Within r²SCAN with HSE06 band edges, C at the As position in Co5Ta4As5 [I-4] (Wyckoff site 8g, x = 0.09, y = 0.21, z = 0.75) is found to have an ε(0/+1) − E_v of 0.56 eV, an E_c − ε(0/+1) of 1.32 eV, an ε(-1/0) − E_v of 1.09 eV and an E_c − ε(-1/0) of 0.79 eV.
Within DFT-r2SCAN, Cd3MgSeTe3 [P3m1] is found to have a formation energy from the elements of -0.7 eV atom⁻¹.
Within DFT-r2SCAN, ZnPt5 [C2/m] is found to have an elastic stiffness C44 of 59.7 GPa, an elastic stiffness C55 of 77.5 GPa, an elastic stiffness C66 of 84.9 GPa, an elastic stiffness C15 of 1.7 GPa, an elastic stiffness C25 of 6.9 GPa and an elastic stiffness C35 of -2.7 GPa.
Within DFT-r2SCAN, Al8Cr [I4/mmm] is found to have a crystallographic density D_x of 3.16 g/cm³.
Al3Zn2Mg2 [C2/m] was studied in DFT-r2SCAN, where its elastic shear modulus equals 30.7 GPa, its Young modulus equals 80.2 GPa, its Poisson ratio equals 0.30, its crystallographic density D_x equals 3.49 g/cm³, its K equals 68.0 GPa and its Ranganathan–Ostoja-Starzewski anisotropy index equals 0.41.
Within r²SCAN+rVV10, Sn3CaCs4Se9 [R3] is found to have a Cs 5p orbital occupancy per atom of 6.0, a VBM-referenced center of mass of the occupied Cs 5p partial DOS of -7.89 eV, a Sn 5s orbital occupancy per atom of 1.2, a VBM-referenced center of mass of the occupied Sn 5s partial DOS of -7.59 eV, a Sn 5p orbital occupancy per atom of 2.1 and a Se 4p orbital occupancy per atom of 4.8.
Within r²SCAN with HSE06 band edges, O vacancy in ZnAl10O16 [R3m] (site 9b at 0.19 0.81 0.02) (remark: further charges may be stable) is found to have an ε(+1/+2) − E_v of 3.04 eV, an E_c − ε(+1/+2) of 3.37 eV, an ε(0/+1) − E_v of 3.42 eV and an E_c − ε(0/+1) of 2.99 eV.
Within r²SCAN+rVV10, ZrHg3Te2Br6 [C2/m] is found to have an energy above the convex hull of 34 meV atom⁻¹, an atomisation energy per atom of 2.71 eV atom⁻¹, a crystallographic density D_x of 6.07 g/cm³ and a DFT+SOC formation energy of -0.860 eV atom⁻¹.